Simulation summary

| Compound | Space group | System | Theory | Result |
|---|---|---|---|---|
| BiPdSbO6 | P312 | at 300 kelvin | r2SCAN meta-GGA | median mean free path Λ of thermal energy carriers 27 nm; thermal-conductivity-weighted median phonon group velocity 2.3 km s⁻¹; thermal-conductivity-weighted median phonon lifetime 13 ps |
| HfTi2O6 | C2/m | - | r2SCAN meta-GGA | C11 300 GPa; C12 133 GPa; C13 119 GPa; C22 357 GPa; C23 128 GPa; C33 238 GPa |